Computed values

WMoCr4 [F-43m]; DFT (r2SCAN) (remark: metallic, and in good metals electrons carry most of the heat); Pugh ratio (K/G) 4.16; longitudinal elastic wave velocity (v$_l$) 5.99 km/s; shear sound velocity 2.56 km/s; Debye velocity 2.89 km/s; T$_D$ 367 K; theoretical minimum κ$_L$ 1.1 W m-1 K-1